PET-OMat-S+D3(BJ) (machine-learned potential) run on Bi2Se2IBr [Pm] finished: unit cell volume = 198.2 Å³, number of formula units Z = 1, volume per atom = 33.03 Å³
PBEsol run on LuIn3C3 [P63/mmc] finished: conventional cell volume = 219.2 Å³, number of formula units Z = 2, volume per atom = 15.65 Å³
PBEsol run on MoRu2Ni [P-6m2] finished: unit cell volume (Z = 1) = 52.90 Å³
r2SCAN run on LuScSeS [R3m] finished: unit cell volume (hexagonal axes) = 241.1 Å³, number of atoms in the cell = 12
r2SCAN run on Sr4LaO(BO3)3 [Cm] finished: cell volume = 524.9 Å³, number of formula units Z = 2
PBEsol run on SrNiCuZn [R3m] finished: volume of the conventional unit cell (hexagonal axes) = 232.6 Å³, number of atoms in the cell = 12, volume per atom = 19.38 Å³
PBEsol run on ZnAl [Cmmm] finished: conventional cell volume (Z = 2) = 63.44 Å³
r2SCAN run on SiGe [P3m1] finished: unit-cell volume = 213.0 Å³, number of formula units Z = 5
r2SCAN run on Pt3CrO8 [P63mc] finished: cell volume V (24 atoms) = 276.2 Å³
revTPSS run on WMoGa2B2 [Pmmn] finished: cell volume V = 137.9 Å³, number of formula units Z = 2
AM05 run on Na4Ag2Br3Cl3 [Amm2] finished: cell volume = 577.6 Å³, number of formula units Z = 2
PBE run on wurtzite aluminium antimonide finished: volume of the conventional unit cell = 120.4 Å³, number of formula units Z = 2
PET-OMat-S (machine-learned potential) run on GaAlPSb [P3m1] finished: unit cell volume = 102.0 Å³, number of formula units Z = 1
HSE06 run on La2Zn3Ga2 [C2/m] finished: volume of the conventional unit cell (14 atoms) = 307.6 Å³, volume per atom = 21.97 Å³
r2SCAN run on Fe5Co24 [I-43m] finished: unit-cell volume = 639.2 Å³, number of formula units Z = 2
r2SCAN+rVV10 run on C12H23N2P [Cmc21] finished: unit cell volume (152 atoms) = 1315 Å³
r2SCAN run on Rb2CdPbTe4 [P4/nbm] finished: conventional cell volume (16 atoms) = 602.8 Å³, volume per atom = 37.67 Å³
WC run on Cs2K2BeBi2 [R3m] finished: cell volume (hexagonal axes, 21 atoms) = 973.5 Å³
r2SCAN run on In3PAs2 [Pm] finished: cell volume V = 330.4 Å³, number of formula units Z = 2
HSE06 run on Cu2Ag2Al [I4/mmm] finished: cell volume V = 147.6 Å³, number of formula units Z = 2, volume per atom = 14.76 Å³
r2SCAN run on Ba3Pd2Ag2 [Immm] finished: volume of the unit cell (14 atoms) = 426.0 Å³
vdW-DF2 run on CsCl-type ScPd finished: conventional cell volume (2 atoms) = 38.68 Å³
PBE run on Cd4Sb2O [I4/mmm] finished: unit-cell volume = 330.9 Å³, number of formula units Z = 2
PBE run on CsMgBr3 [P63/mmc] finished: unit cell volume (Z = 2) = 350.0 Å³
r2SCAN+D3(BJ) run on C2H6N4O2 [P21/c] finished: unit cell volume (Z = 2) = 227.9 Å³
PET-OMat-S (machine-learned potential) run on BaMg2S3 [Cmcm] finished: unit cell volume = 645.6 Å³, number of atoms in the cell = 24
LAK run on AgBiO2 [R-3m] finished: volume of the unit cell (hexagonal axes) = 228.8 Å³, number of atoms in the cell = 12
PBE run on ordered In0.4Ga0.6As [Imm2] finished: unit cell volume (20 atoms) = 521.1 Å³
r2SCAN run on Lu2GaNbO6 [P21/c] finished: cell volume V = 269.2 Å³, number of formula units Z = 2, volume per atom = 13.46 Å³
PBE0 run on monoclinic gallium sesquiselenide finished: unit cell volume = 507.8 Å³, number of atoms in the cell = 20
TM run on VAu [P4/nmm] finished: unit cell volume = 60.95 Å³, number of formula units Z = 2
r2SCAN run on MgMnAu6 [C2/m] finished: cell volume = 274.1 Å³, number of formula units Z = 2